DFT results

r2SCAN+rVV10 gives Sr$_5$CaTe$_6$ [C2/m] a compression modulus of 37 GPa.
r2SCAN+rVV10 gives Sr$_2$GaSbSe$_5$ [Cmc2$_1$] a compression modulus of 45 GPa.
hybrid DFT (HSE06) gives zinc aluminum telluride [P$\bar{4}$2m] a compression modulus of 36 GPa.
r2SCAN+rVV10 predicts that C15H12ClNO2 [C2] has a compression modulus of 12 GPa.
DFT (r2SCAN) gives MgCo$_2$P$_2$ [I4/mmm] a compression modulus of 155 GPa.
DFT-PBEsol predicts that YSc$_2$In$_3$ [P4/mmm] has a compression modulus of 70 GPa.
DFT (r2SCAN) gives Ca$_5$As$_4$P$_4$ [C2/m] a compression modulus of 51 GPa.
WC predicts that K$_5$AgO$_2$Se [P4/mmm] has a compression modulus of 30 GPa.
DFT (r2SCAN) gives Sc$_3$Zr$_4$Ir$_4$Cu$_3$Sn$_3$Sb$_4$ [C2] a compression modulus of 125 GPa.
DFT (r2SCAN) predicts that ZnBe3Se4 [P-43m] has a compression modulus of 76 GPa.
r2SCAN+rVV10 gives NaDyS$_2$ [R$\bar{3}$m] a compression modulus of 52 GPa.
r2SCAN+rVV10 gives Ba2Sn [Pnma] a compression modulus of 22 GPa.
PET-MAD-S 1.6 (machine-learned potential) predicts that TaTiRu2 [Pccm] (2 + 2 superlattice) has a compression modulus of 169 GPa.
DFT-PBEsol predicts that ScHfSn [P4/nmm] has a compression modulus of 89 GPa.
DFT (r2SCAN) gives ZnInGa$_5$ [P4/mmm] a compression modulus of 53 GPa.
DFT (r2SCAN) gives orthorhombic NdRu₂B₂ [Fddd] a compression modulus of 185 GPa.
MACE-MPA-0 (machine-learned potential) gives RhCu2Ag2 [C2/m] a compression modulus of 118 GPa.
DFT (r2SCAN) predicts that Ni2RhS4 [Imma] has a compression modulus of 95 GPa.
GFN1-xTB (tight binding) gives SnGeSi$_4$ [I$\bar{4}$m2] a compression modulus of 79 GPa.
DFT (r2SCAN) predicts that Gd$_5$O$_4$(SeO$_3$)$_2$Br$_3$ [C2/m] has a compression modulus of 57 GPa.
DFT (r2SCAN) predicts that Mn$_5$B$_3$ [I4/mcm] has a compression modulus of 194 GPa.
r2SCAN+U gives Ba$_3$Mn$_2$IrO$_9$ [R$\bar{3}$m] a compression modulus of 109 GPa.
PET-OMat-S (machine-learned potential) predicts that Mg$_2$ZrTaN$_4$ [Imma] (Imma atomic arrangement with 62% mixed pairs) has a compression modulus of 220 GPa.
r2SCAN+U predicts that BiFePtO$_6$ [P$\bar{3}$1c] has a compression modulus of 142 GPa.
DFT (r2SCAN) gives Y2NiIrIn4 [Amm2] a compression modulus of 97 GPa.
DFT (r2SCAN) predicts that SrCa$_4$P$_8$ [C2/m] has a compression modulus of 54 GPa.
r2SCAN+rVV10 gives MnGeON [P4/nmm] a compression modulus of 56 GPa.
DFT-PBEsol gives KBaAs [F$\bar{4}$3m] (cell parameters taken from KBaSb) a compression modulus of 12 GPa.
PET-MAD-S 1.6 (machine-learned potential) gives Ag$_3$YGa$_2$Se$_6$ [I$\bar{4}$] a compression modulus of 50 GPa.
DFT (r2SCAN) gives BaIr$_2$GeAs [I4mm] a compression modulus of 88 GPa.
DFT (r2SCAN) predicts that hafnium molybdate [P$\bar{3}$m1] has a compression modulus of 31 GPa.
DFT (r2SCAN) predicts that ScNi$_4$As$_2$ [P4$_2$/mnm] has a compression modulus of 169 GPa.